At the PBEsol, quasi-harmonic to first order level, hexagonal BaTaNbO6 (P-6) shows an average linear thermal expansion coefficient at 300 K (PBEsol) of 4.7 ppm/°C, a PBEsol mean coefficient of linear thermal expansion (CLTE) between 300 and 1000 K of 5.6 ppm/°C, a GGA-PBEsol mean Grüneisen coefficient at 300 K of 0.54 and a PBEsol temperature derivative of pressure at constant volume at 300 K of 1.12 MPa/K.
According to PBEsol, quasi-harmonic to first order, tetragonal Tb2Pd2In (P4/mbm) has an average linear thermal expansion coefficient at 300 K (PBEsol) of 13.0 ppm/°C, a PBEsol mean coefficient of linear thermal expansion (CLTE) between 300 and 1000 K of 13.3 ppm/°C, a GGA-PBEsol mean Grüneisen coefficient at 300 K of 1.91 and a PBEsol temperature derivative of pressure at constant volume at 300 K of 3.68 MPa/K.
According to PBEsol, quasi-harmonic to first order, Cs2ZnSiS4 (C2) has an average linear thermal expansion coefficient at 300 K (PBEsol) of 39.4 ppm/°C and a GGA-PBEsol mean Grüneisen coefficient at 300 K of 1.36.
At the PBEsol, quasi-harmonic to first order level, tetragonal CuGe2P2 (I41/amd) shows an average linear thermal expansion coefficient at 300 K (PBEsol) of 5.3 ppm/°C, a PBEsol mean coefficient of linear thermal expansion (CLTE) between 300 and 1000 K of 6.3 ppm/°C, a GGA-PBEsol mean Grüneisen coefficient at 300 K of 0.70 and a PBEsol temperature derivative of pressure at constant volume at 300 K of 1.35 MPa/K.
According to PBEsol, quasi-harmonic to first order, orthorhombic Yb2Hg (Pnma) has an average linear thermal expansion coefficient at 300 K (PBEsol) of 18.6 ppm/°C, a GGA-PBEsol mean Grüneisen coefficient at 300 K of 1.19 and a PBEsol temperature derivative of pressure at constant volume at 300 K of 1.89 MPa/K.
According to PBEsol, quasi-harmonic to first order, hexagonal MoAl5 (P6322) has an average linear thermal expansion coefficient at 300 K (PBEsol) of 10.7 ppm/°C, a PBEsol mean coefficient of linear thermal expansion (CLTE) between 300 and 1000 K of 11.7 ppm/°C, a GGA-PBEsol mean Grüneisen coefficient at 300 K of 1.64 and a PBEsol temperature derivative of pressure at constant volume at 300 K of 3.95 MPa/K.
According to PBEsol, quasi-harmonic to first order, tetragonal Y2AgAu2 (I4/mmm) has an average linear thermal expansion coefficient at 300 K (PBEsol) of 13.9 ppm/°C, a PBEsol mean coefficient of linear thermal expansion (CLTE) between 300 and 1000 K of 14.1 ppm/°C, a GGA-PBEsol mean Grüneisen coefficient at 300 K of 1.92 and a PBEsol temperature derivative of pressure at constant volume at 300 K of 3.67 MPa/K.
At the PBEsol, quasi-harmonic to first order level, cubic Ac4Rh3 (I-43d) shows an average linear thermal expansion coefficient at 300 K (PBEsol) of 13.7 ppm/°C, a PBEsol mean coefficient of linear thermal expansion (CLTE) between 300 and 1000 K of 13.8 ppm/°C, a GGA-PBEsol mean Grüneisen coefficient at 300 K of 1.67 and a PBEsol temperature derivative of pressure at constant volume at 300 K of 2.51 MPa/K.
According to PBEsol, quasi-harmonic to first order, SrLaNi4P4 (P4/nmm) has an average linear thermal expansion coefficient at 300 K (PBEsol) of 19.4 ppm/°C, a GGA-PBEsol mean Grüneisen coefficient at 300 K of 2.25 and a PBEsol temperature derivative of pressure at constant volume at 300 K of 5.74 MPa/K.
According to PBEsol, quasi-harmonic to first order, hexagonal TmHg3 (P63/mmc) has an average linear thermal expansion coefficient at 300 K (PBEsol) of 21.3 ppm/°C, a GGA-PBEsol mean Grüneisen coefficient at 300 K of 2.60 and a PBEsol temperature derivative of pressure at constant volume at 300 K of 4.91 MPa/K.
At the PBEsol, quasi-harmonic to first order level, orthorhombic YZn2 (Imma) shows an average linear thermal expansion coefficient at 300 K (PBEsol) of 15.3 ppm/°C, a PBEsol mean coefficient of linear thermal expansion (CLTE) between 300 and 1000 K of 15.8 ppm/°C, a GGA-PBEsol mean Grüneisen coefficient at 300 K of 1.59 and a PBEsol temperature derivative of pressure at constant volume at 300 K of 3.37 MPa/K.
According to PBEsol, quasi-harmonic to first order, hexagonal SrPtP (P63/mmc) has an average linear thermal expansion coefficient at 300 K (PBEsol) of 10.3 ppm/°C, a PBEsol mean coefficient of linear thermal expansion (CLTE) between 300 and 1000 K of 10.8 ppm/°C and a GGA-PBEsol mean Grüneisen coefficient at 300 K of 1.46.
At the PBEsol, quasi-harmonic to first order level, monoclinic RbNa2HoBr6 (C2) shows an average linear thermal expansion coefficient at 300 K (PBEsol) of 38.7 ppm/°C, a GGA-PBEsol mean Grüneisen coefficient at 300 K of 0.98 and a PBEsol temperature derivative of pressure at constant volume at 300 K of 1.07 MPa/K.
According to PBEsol, quasi-harmonic to first order, half-Heusler TiPtGe has an average linear thermal expansion coefficient at 300 K (PBEsol) of 7.1 ppm/°C, a PBEsol mean coefficient of linear thermal expansion (CLTE) between 300 and 1000 K of 7.5 ppm/°C, a GGA-PBEsol mean Grüneisen coefficient at 300 K of 1.59 and a PBEsol temperature derivative of pressure at constant volume at 300 K of 3.51 MPa/K.